DFT results

r2SCAN+rVV10 run on tetragonal Sr₂CaSbN in #123 finished: cell volume = 129.6 Å³, number of formula units Z = 1
GFN1-xTB (tight binding) run on monoclinic Ga₄Al₂SbPAs₄ in #5 finished: cell volume = 569.7 Å³, number of formula units Z = 2
AM05 run on cubic BaSrMnVO₆ in #216 finished: cell volume (Z = 4) = 453.8 Å³
MACE-MPA-0 (machine-learned potential) run on orthorhombic intermetallic NiAg₂Al₅ in #25 finished: cell volume = 124.6 Å³, number of formula units Z = 1
DFT-LDA run on Tl in P63/mmc finished: cell volume (2 atoms) = 54.59 Å³
DFT (PBEsol) run on B2 AlIr in Pm-3m finished: cell volume = 26.75 Å³, number of atoms in the cell = 2
DFT (PBEsol) run on rhombohedral In₄NPSb₂ in #160 finished: cell volume (hexagonal axes) = 647.9 Å³, number of formula units Z = 3, volume per atom = 26.99 Å³
r2SCAN meta-GGA run on monoclinic RbAgZrTe₃ (rubidium silver zirconium telluride) in #11 finished: cell volume = 399.7 Å³, number of atoms in the cell = 12, volume per atom = 33.31 Å³